1. SnPb5S2Se4 (space group C2/m, #12): optB86b-vdW (remark: doubtful: it includes the strain energy of another functional's geometry) energy of mixing from Pb3SSe2 and Sn3SSe2 in the Immm structure 4.447 meV/atom